Calculated properties

Within r2SCAN, the (010) surface of Ca$_{7}$Sn$_{3}$O$_{2}$ (Cmmm) (remark: on (010), N next to Ca and Sn, H to Sn) is found to have a dissociative chemisorption energy of NH$_{3}$ with fragments on neighbouring sites at the r²SCAN level of -0.51 eV. The (111) surface of HfCo$_{3}$ (Pm-3m) was studied in r2SCAN (remark: on (111), N next to Hf, H to Co), where its dissociative chemisorption energy of NH$_{3}$ with fragments on neighbouring sites at the r²SCAN level equals -1.63 eV.